r²SCAN gives Mn2CoNi2 (C2/m) an energy gain ΔE of the spin-spiral (SS) state vs. the lowest collinear state of 0.0 meV per magnetic atom, a twist rate of the spin spiral of 0 ° per nm, an angle away from parallel or antiparallel alignment for the spiral's nearest rotating spins of 0.00 degrees and a fraction of the spin-twist energy cost canceled by competing exchange interactions of 0.00 %. r²SCAN gives Pb3Mn3(TeO6)(PO4)2 (P321) an energy gain ΔE of the spin-spiral (SS) state vs. the lowest collinear state of 0.3 meV per magnetic atom.